r2SCAN+rVV10 run on tetragonal Au₂ReCl₆ (I4/m) finished: volume of the unit cell (Z = 2) = 463.1 Å³
r²SCAN run on hexagonal Mg₃La₃NiPd₂ (P6̄2m) finished: volume of the unit cell = 211.7 Å³, number of formula units Z = 1
r2SCAN+D3(BJ) run on AlGaTe2 (Cm) finished: unit-cell volume (24 atoms) = 744.2 Å³
r2SCAN+D3(BJ)-ATM run on YGaTe3 (Cmc21) finished: volume of the conventional unit cell = 684.6 Å³, number of atoms in the cell = 20
r2SCAN+rVV10 run on trigonal Hf₄SnS₈Te₂ (P3m1) finished: cell volume (15 atoms) = 362.7 Å³
r²SCAN run on hexagonal ReB₂ (P6₃/mmc) finished: conventional cell volume (6 atoms) = 54.69 Å³
r²SCAN run on B2 TiRu finished: unit-cell volume = 28.82 Å³, number of formula units Z = 1
rVV10 run on orthorhombic NbWSe₄ (Pmma) finished: unit cell volume = 265.2 Å³, number of formula units Z = 2
r²SCAN run on tetragonal InPS₄ (I4̄) finished: unit-cell volume (12 atoms) = 299.6 Å³
LDA run on orthorhombic AgHS (Aem2) finished: cell volume V (Z = 4) = 200.4 Å³
r²SCAN run on tetragonal Ba₂Mn₂OSe₂F₂ (I4/mmm) finished: unit-cell volume = 357.5 Å³, number of atoms in the cell = 18, volume per atom = 19.86 Å³
GGA-PBEsol run on orthorhombic YCu₃Ga₂ (Cmmm) finished: unit cell volume (12 atoms) = 182.2 Å³
r²SCAN run on tetragonal Sc₂TcPd (P4/mmm) finished: unit cell volume = 69.16 Å³, number of atoms in the cell = 4, volume per atom = 17.29 Å³
r²SCAN run on monoclinic KNH₂ (P2₁/m) finished: volume of the unit cell = 104.9 Å³, number of atoms in the cell = 8, volume per atom = 13.11 Å³
r²SCAN run on YNi2Cu3 (P6/mmm) finished: conventional cell volume = 83.28 Å³, number of atoms in the cell = 6
r2SCAN+U run on monoclinic Rb₂CrO₃ (C2/c) finished: volume of the unit cell = 408.0 Å³, number of formula units Z = 4
GGA-PBEsol run on B2 AlCo (Pm-3m) finished: unit-cell volume (2 atoms) = 22.49 Å³, volume per atom = 11.24 Å³
HSE06 run on NiRuCu3 (Imm2) finished: conventional cell volume = 119.4 Å³, number of atoms in the cell = 10, volume per atom = 11.94 Å³
PET-MAD-S 1.6 (machine-learned potential) run on chalcopyrite NaPN₂ (I4̄2d) finished: unit cell volume (Z = 4) = 171.1 Å³
PET-OMat-S (machine-learned potential) run on tetragonal MgLa₂Cu₃Al₄ (P4̄m2) finished: cell volume V = 199.8 Å³, number of atoms in the cell = 10
MACE-MPA-0 (machine-learned potential) run on tetragonal BaCu₂P₄ (I4/mmm) finished: volume of the unit cell (14 atoms) = 280.2 Å³, volume per atom = 20.02 Å³
r2SCAN+rVV10 run on tetragonal Cs₂SnBr₂Cl₂ (I4/mmm) finished: unit-cell volume (Z = 2) = 541.8 Å³, volume per atom = 38.70 Å³
r²SCAN run on orthorhombic GaPO₄ (C222₁) finished: volume of the unit cell (Z = 4) = 335.0 Å³
SevenNet-0 (machine-learned potential) run on cubic Y₃Ga₅O₁₂ (Ia3̄d) finished: volume of the unit cell = 1920 Å³, number of formula units Z = 8, volume per atom = 12.00 Å³